Computed values

[r2SCAN+rVV10] melt-quenched amorphous B0.53C0.26H0.16Si0.05 (2.004 g/cc) (remark: a learned potential made the glass): Young's modulus = 185.045 GPa, mean coordination = 4.600, mean bond length = 1.737 Å, formation energy = 0.235 eV/atom, pressure = -3.515 GPa